Calculated properties

Q: What does DFT (r2SCAN) give for the (01-12) surface of SnVO2 (R-3m) (ending in O over SnV)?
A: The surface energy per unit area is 0.61 J m⁻².

Q: What does DFT (r2SCAN) give for the calcium metagermanate perovskite (120) surface (No. 62) (outermost layer O, subsurface O and Ca2Ge2O2)?
A: The surface energy per unit area is 1.16 J m⁻².

Q: What does r²SCAN+rVV10 give for the MoZn4In8Sn3Sb15O (001) surface (No. 6)?
A: The surface energy per unit area is 0.77 J m⁻².

Task: estimate the DFT (r2SCAN) result for the (100) surface of MgB12H9 (C2).
Answer: surface energy per unit area 0.94 J m⁻²

Q: What does DFT (r2SCAN) give for the Pt12Si5 (112) surface (No. 87)?
A: The surface energy per unit area is 1.41 J m⁻².

Task: estimate the DFT (r2SCAN) result for the HfMo2 (0001) surface (No. 194).
Answer: surface energy per unit area 2.97 J m⁻²

Task: estimate the DFT (r2SCAN) result for the (100) surface of MnCo3Ge2 (Pmma) (remark: perhaps lowered by a distortion).
Answer: surface energy per unit area 1.21 J m⁻²

Q: What does DFT (LDA) give for the InBiS2 (010) surface (No. 12) (3.7 Å thick layer) (remark: doubtful: it includes the strain energy of another functional's geometry)?
A: The surface energy per unit area is 0.46 J m⁻².

Task: estimate the EAM (force field) result for the Fe2CoPdNi2 (100) surface (No. 12) (15.1 Å thick layer).
Answer: surface energy per unit area 1.81 J m⁻²

Q: What does DFT (r2SCAN) give for the LiSrMgSiN3 (131) surface (No. 12)?
A: The surface energy per unit area is 1.29 J m⁻².

Q: What does DFT (r2SCAN) give for the (110) surface of chalcopyrite AgInS2 (I-42d)?
A: The surface energy per unit area is 0.45 J m⁻².

Q: What does DFT (r2SCAN) give for the Hg3Cd4Te6I2 (10-10) surface (No. 156) (remark: may be polar)?
A: The surface energy per unit area is 0.22 J m⁻².

Q: What does DFT (r2SCAN) give for the (100) surface of Sc3Se2S2 (C2/m) (ending in half a plane of Sc over SeS)?
A: The surface energy per unit area is 0.86 J m⁻².

Q: What does DFT (LDA) give for the Ti6AuGa5 (001) surface (No. 71) (11.8 Å thick layer) (remark: doubtful: it includes the strain energy of another functional's geometry)?
A: The surface energy per unit area is 1.92 J m⁻².

Q: What does HSE12 give for the ordered InP0.5As0.5 (010) surface (No. 8) (6.3 Å thick layer) (remark: doubtful: it includes the strain energy of another functional's geometry)?
A: The surface energy per unit area is 0.67 J m⁻².

Q: What does HSEsol give for the (10-10) surface of NbMoCo4 (P-3m1) (4.0 Å film) (remark: doubtful: it includes the strain energy of another functional's geometry)?
A: The surface energy per unit area is 2.82 J m⁻².

Task: estimate the r²SCAN+U result for the Cu2Ta4O11 (10-1) surface (No. 15).
Answer: surface energy per unit area 1.11 J m⁻²

Q: What does DFT (PBEsol) give for the Pt2PdB (100) surface (No. 63) (6.7 Å thick layer)?
A: The surface energy per unit area is 1.78 J m⁻².

Task: estimate the DFT (r2SCAN) result for the Nb4CrSi3 (101) surface (No. 140) (8.8 Å thick layer).
Answer: surface energy per unit area 2.43 J m⁻²

Q: What does r²SCAN+rVV10 give for the rubidium perrhenate (101) surface (No. 62)?
A: The surface energy per unit area is 0.27 J m⁻².

Task: estimate the DFT (r2SCAN) result for the (10-2) surface of Cu2CdSiS4 (Pc).
Answer: surface energy per unit area 0.51 J m⁻²

Task: estimate the DFT (r2SCAN) result for the 1H-CaAlSi (11-22) surface (No. 187).
Answer: surface energy per unit area 0.91 J m⁻²

Task: estimate the DFT (r2SCAN) result for the (010) surface of ZnP4O11 (P-1) (ending in O over O, 2 O, P, PO, P and O).
Answer: surface energy per unit area 0.73 J m⁻²

Q: What does DFT (r2SCAN) give for the IrPt (100) surface (No. 129) (9.6 Å thick layer)?
A: The surface energy per unit area is 2.62 J m⁻².